First-principles data

| Formula | Symmetry | Case | Functional | Remark | Result | measured |
|---|---|---|---|---|---|---|
| Ba3CaLa2Cu6O13 | Cm, #8 | - | r2SCAN+U | - | nearest-neighbour Cu–O distance 1.82 angstrom; nearest-neighbour Ca–O distance 2.32 angstrom; nearest-neighbour La–O distance 2.46 angstrom; nearest-neighbour Ba–O distance 2.76 angstrom | - |
| GaBP2 | R3m, #160 | (10-10)-plane biaxial strain: +0.5% | PBEsol on HSE06 bands + spin-orbit coupling | - | isotropically averaged electron mobility μe at 300 K 514.1 cm² V⁻¹ s⁻¹; average electron mobility in the strained plane at 300 K 566.5 cm² V⁻¹ s⁻¹; out-of-plane electron mobility at 300 K under in-plane strain 409.3 cm² V⁻¹ s⁻¹; hole mobility at 300 K averaged over x, y and z 612.1 cm² V⁻¹ s⁻¹; average hole mobility in the strained plane at 300 K 377.6 cm² V⁻¹ s⁻¹ | - |
| Mg3SSe2 | P3m1 | - | PET-OMAD-S (machine-learned potential) | - | B0 48 GPa | - |
| Zr4PtGa | P4/mcc, #124 | - | r2SCAN | the magnetic order is undecided | largest local moment 0.05 μ_B; μ_0M_s 0.04 T; magnitude of the spin polarization at the Fermi level 7 %; lowest energy among non-FM spin configurations, referenced to FM 0.0 meV per magnetic atom | - |
| Ta2CrFe | Fm-3m | - | PET-OMat-S (machine-learned potential) | - | lowest Γ-point phonon frequency excluding acoustic modes (imaginary reported as negative) 162.5 1/cm | - |
| KTP-type RbTiO(PO4) | - | Ba-for-Rb substitution, position 4a, x/a = 0.12, y/b = 0.78, z/c = 0.25 | HSE06 | further charges may be stable | (0/+) thermodynamic transition level above the valence band edge 3.93 eV; (0/+) thermodynamic transition level below the conduction band edge 0.86 eV | - |
| K2PdCl4 | P4/mmm, #123 | - | r2SCAN+rVV10 | - | formation enthalpy -1.7 eV/atom | formation enthalpy -1095 kJ/mol (298.15 K) |
| Ta2Pt3 | I4/mmm, #139 | - | PBEsol | - | DOS within ~0.2 eV of EF 0.553 states/eV per atom; polycrystalline shear modulus in the Voigt-Reuss-Hill approximation 110.7 GPa; polycrystalline Young's modulus (Hill) 291.5 GPa; single-crystal elastic constant C11 455.4 GPa; single-crystal elastic constant C12 126.6 GPa; single-crystal elastic constant C13 202.9 GPa | - |
| BiMnIrO6 | P4_2nm, #102 | - | r2SCAN+U | - | B0 155 GPa | - |
| Rb4NaCuO2Se | P4/mmm, #123 | - | r2SCAN | - | Eg (r2SCAN, no SOC) 1.22 eV | - |
| Y2InAlN4 | C2/m | - | r2SCAN | - | volume per atom 13 Å3/atom | - |
| Na4MgTeO6 | C2 | - | r2SCAN with HSE06 band edges | only lower bounds | depth of the n-type pinning level below EC 0.92 eV | - |
| Ba3ThSe7 | Imm2 | - | r2SCAN's bands fitted to HSE06's (with spin-orbit coupling) | - | SOC-included HSE06 gap of the input bands 1.72 eV | - |
| Sr2Pd3InGe4 | P-4m2 | - | r2SCAN | - | DOS(EF) 0.43 per eV per atom | - |
| Rb6ZnCl8 | R-3, #148 | - | r2SCAN + spin-orbit coupling | - | spin-orbit-induced spin splitting in the valence band 0.00 meV; linear-in-k valence-band spin-splitting parameter 0.00 eV Å; spin splitting ΔCB 0.00 meV; linear spin-splitting coefficient of the conduction band 0.00 eV Å | - |
| Sr2HfSe4 | I4/mmm, #139 | - | r2SCAN | - | formation enthalpy -1.9 eV/atom | - |
| LaY2Ag3 | P4/mmm, #123 | - | r2SCAN | - | La magnetic moment 0.09 μ_B | - |
| Co3MnSe4 | P-43m | - | r2SCAN+U | without LO-TO splitting | highest Γ-point phonon frequency 268 1/cm | - |
| huntite-type LaSc3(BO3)4 | - | T/K = 300 | r2SCAN | - | a-axis lattice thermal conductivity of a single 100 nm grain 2.7 W/m·K; b-axis lattice thermal conductivity of a single 100 nm grain 2.7 W/m·K; single-grain lattice thermal conductivity κl (c axis, 100 nm grain) 2.5 W/m·K | - |
| Mn2PdI6 | P-31m | - | r2SCAN+U+rVV10 | - | net magnetization 0.0 Bohr magnetons per atom | - |
| NaCoInF6 | P-31c | - | HSE06 | - | calculated direct gap Eg^dir 4.42 eV | - |
| NaAgMg2Br6 | C2/c | - | r2SCAN+rVV10 | - | volume per atom 29 Å3/atom | - |
| BaMg4Ga | Pmma, #51 | - | r2SCAN | - | B0 30 GPa | - |
| Cu2GeSiAs4 | I-4, #82 | - | r2SCAN | - | per-atom electron population of the occupied Cu(3d) states 9.7; copper 3d band centre (filled states only, Fermi level at zero) -2.98 eV; per-atom electron population of the occupied Ge(4s) states 1.4; germanium 4s band centre (filled states only, Fermi level at zero) -9.19 eV; per-atom electron population of the occupied Ge(4p) states 2.4; per-atom electron population of the occupied Si(3p) states 2.5 | - |